[r2SCAN meta-GGA] RuCo8 (I4/mmm): volume of the unit cell = 203.8 Å³, number of atoms in the cell = 18
[DFT (PBEsol)] Y2CoNi (P4/mmm): unit-cell volume = 72.85 Å³, number of formula units Z = 1
[DFT-LDA] In2Cu2O2SSe (P4mm): cell volume V (Z = 1) = 118.6 Å³, volume per atom = 14.82 Å³
[HSE06 hybrid DFT] Al2PBi (I-42d): unit cell volume (Z = 4) = 406.6 Å³
[r2SCAN meta-GGA] WSi2 (C222): cell volume (30 atoms) = 401.1 Å³
[PET-OMat-S (machine-learned potential)] WSnO5 (I4mm): unit cell volume (14 atoms) = 269.7 Å³
[r2SCAN+rVV10] Cs2SeBr4 (I4/mmm): volume of the unit cell = 576.7 Å³, number of atoms in the cell = 14
[DFT (PBEsol)] cubic GaV4S8: unit cell volume (52 atoms) = 880.1 Å³, volume per atom = 16.93 Å³
[r2SCAN meta-GGA] Ag2Ca2F7 (C2/m): volume of the unit cell = 411.8 Å³, number of atoms in the cell = 22
[PET-MAD-S 1.6 (machine-learned potential)] scheelite WSrO4 (I41/a): unit cell volume = 351.2 Å³, number of formula units Z = 4
[r2SCAN meta-GGA] LiNbPtCd (F-43m): unit cell volume (16 atoms) = 255.9 Å³
[MACE-MPA-0 (machine-learned potential)] Cu2Ru3Ba (P6/mmm): unit cell volume = 107.9 Å³, number of formula units Z = 1
[DFT (PBEsol)] Cu6IrSc (Fm-3m): cell volume V = 406.9 Å³, number of atoms in the cell = 32, volume per atom = 12.71 Å³
[r2SCAN meta-GGA] Ir3Li5 (Fmmm): unit-cell volume (Z = 8) = 863.4 Å³
[DFT (PBEsol)] AlGaScN3 (P3m1): volume of the conventional unit cell (Z = 1) = 57.92 Å³
[r2SCAN meta-GGA] Mn2Fe4MgZnN2 (I4/mmm): unit cell volume = 234.6 Å³, number of atoms in the cell = 20
[DFT (PBEsol)] Rb2Cu2Cl3Br3 (Cm): unit-cell volume = 514.3 Å³, number of atoms in the cell = 20
[HSE06 hybrid DFT] CuPt2W (Pmmm): cell volume = 57.50 Å³, number of atoms in the cell = 4
[r2SCAN+rVV10] CuCF6 (P21): cell volume V = 1001 Å³, number of formula units Z = 10, volume per atom = 12.51 Å³
[SevenNet-l3i5 (machine-learned potential)] TiInBr6 (R-3): unit cell volume (hexagonal axes) = 722.1 Å³, number of formula units Z = 3
[PET-MAD-S 1.6 (machine-learned potential)] CdGeS2 (I4/mcm) (remark: doubtful: it relaxed to a cell whose proportions differ from the given one's by over 8%): conventional cell volume (Z = 4) = 472.8 Å³
[r2SCAN+U] Fe3Co5Ca2Sr6O24 (P1): unit cell volume = 450.0 Å³, number of atoms in the cell = 40
[DFT (PBEsol)] Ag: cell volume = 66.63 Å³, number of atoms in the cell = 4
[PET-OMat-S (machine-learned potential)] AlInSb2 (R3m): unit cell volume (hexagonal axes) = 399.0 Å³, number of formula units Z = 3
[SevenNet-l3i5 (machine-learned potential)] NaO (Immm): unit cell volume (8 atoms) = 110.5 Å³
[SCAN] In3Mg (Pm-3m): unit cell volume = 94.69 Å³, number of atoms in the cell = 4, volume per atom = 23.67 Å³
[r2SCANh] Sr20Au7GaO32 (I-42m): unit cell volume (Z = 2) = 1787 Å³
[DFT (PBE)] Mg3MnAl9Si5 (P-62m): unit cell volume (18 atoms) = 303.1 Å³
[DFT (PBEsol)] SbGaO3 (Pcca): unit cell volume (Z = 4) = 265.2 Å³, volume per atom = 13.26 Å³
[SOGGA] Au8Ni (I4/mmm): volume of the unit cell (18 atoms) = 288.9 Å³, volume per atom = 16.05 Å³
[r2SCAN+rVV10] Rh3Pa3Sb4 (I-43d): volume of the conventional unit cell (Z = 4) = 876.8 Å³
[r2SCAN meta-GGA] Hf2N2S (P-3m1): unit cell volume = 71.20 Å³, number of atoms in the cell = 5